{"compound": "C11b Ti2Pd", "method": "MEAM (force field)", "remark": "doubtful: it relaxed to a cell whose proportions differ from the given one's by over 8%", "volume of the conventional unit cell [Å³]": 96.49, "number of formula units Z": 2, "volume per atom [Å³]": 16.08}
{"compound": "TbHICl", "space_group": "R3m", "method": "r2SCAN+rVV10", "volume of the conventional unit cell (hexagonal axes) [Å³]": 276.8, "number of formula units Z": 3}
{"compound": "SrZr4(PO4)6", "space_group": "R-3", "method": "DFT (r2SCAN)", "volume of the conventional unit cell (hexagonal axes) [Å³]": 1551, "number of formula units Z": 3, "volume per atom [Å³]": 14.77}
{"compound": "NbFe2Ni8", "space_group": "C2/m", "method": "DFT-PBEsol", "volume of the conventional unit cell (Z = 2) [Å³]": 244.1}
{"compound": "Rb3Na2SiP3", "space_group": "Ibam", "method": "LAK", "volume of the conventional unit cell (72 atoms) [Å³]": 1968, "volume per atom [Å³]": 27.34}
{"compound": "Bi3SbP4S4", "space_group": "P1", "method": "optB88-vdW", "volume of the conventional unit cell (Z = 1) [Å³]": 336.2}
{"compound": "PtCuSb", "space_group": "Cmce", "method": "DFT (r2SCAN)", "volume of the conventional unit cell (Z = 8) [Å³]": 422.4}
{"compound": "hcp Ru", "space_group": "P63/mmc", "method": "BLYP", "volume of the conventional unit cell (2 atoms) [Å³]": 28.90, "volume per atom [Å³]": 14.45}
{"compound": "Hf2Sb", "space_group": "P4/nmm", "method": "PET-OMat-S (machine-learned potential)", "volume of the conventional unit cell (6 atoms) [Å³]": 134.0, "volume per atom [Å³]": 22.34}
{"compound": "CrN", "space_group": "P-6m2", "method": "PET-MAD-S 1.6 (machine-learned potential)", "volume of the conventional unit cell [Å³]": 16.19, "number of atoms in the cell": 2}
{"compound": "Sr4Zn2Sb3P", "space_group": "Cm", "method": "DFT (r2SCAN)", "volume of the conventional unit cell (20 atoms) [Å³]": 606.5}
{"compound": "NbP", "space_group": "Fm-3m", "method": "DFT-PBE", "volume of the conventional unit cell (8 atoms) [Å³]": 131.0}
{"compound": "Re5Ga", "space_group": "Cmmm", "method": "MACE-MPA-0 (machine-learned potential)", "volume of the conventional unit cell [Å³]": 180.6, "number of atoms in the cell": 12, "volume per atom [Å³]": 15.05}
{"compound": "CsLi2NbSe4", "space_group": "P-42m", "method": "hybrid DFT (HSE06)", "volume of the conventional unit cell [Å³]": 314.5, "number of atoms in the cell": 8}
{"compound": "PtAu4", "space_group": "I4/m", "method": "vdW-DF", "volume of the conventional unit cell [Å³]": 183.7, "number of formula units Z": 2, "volume per atom [Å³]": 18.37}
{"compound": "ZrNb3B4", "space_group": "Pmm2", "method": "DFT (r2SCAN)", "volume of the conventional unit cell (8 atoms) [Å³]": 95.36}
{"compound": "Li4CaP2", "space_group": "R-3m", "method": "r2SCANh", "volume of the conventional unit cell (hexagonal axes) [Å³]": 347.8, "number of formula units Z": 3}
{"compound": "gamma-CsPbI3", "method": "vdW-DF3-opt2", "remark": "it relaxed far from the starting structure", "volume of the conventional unit cell (20 atoms) [Å³]": 923.0}
{"compound": "TiCoGe", "space_group": "P-62m", "method": "DFT-PBEsol", "volume of the conventional unit cell (Z = 3) [Å³]": 119.3}
{"compound": "SiGe", "space_group": "I-4m2", "method": "DFT (LDA)", "volume of the conventional unit cell (4 atoms) [Å³]": 65.37, "volume per atom [Å³]": 16.34}
{"compound": "La2In3N5", "space_group": "R-3m", "method": "DFT (r2SCAN)", "volume of the conventional unit cell (hexagonal axes) [Å³]": 444.9, "number of formula units Z": 3}
{"compound": "Sr3P3N7", "space_group": "P2/c", "method": "DFT (r2SCAN)", "volume of the conventional unit cell [Å³]": 351.5, "number of atoms in the cell": 26}
{"compound": "BaAs", "space_group": "P41212", "method": "DFT-PBE", "volume of the conventional unit cell (16 atoms) [Å³]": 608.8}
{"compound": "delafossite AgAlO2", "space_group": "R-3m", "method": "PET-MAD-S 1.6 (machine-learned potential)", "volume of the conventional unit cell (hexagonal axes, Z = 3) [Å³]": 132.3}